Formula; Method; D_calc [g cm⁻³]; Energy relative to competing phases [meV atom⁻¹]; DOS at the Fermi level [per eV per atom]
perovskite-type PrRh3B; r²SCAN; 9.99; -49; 0.54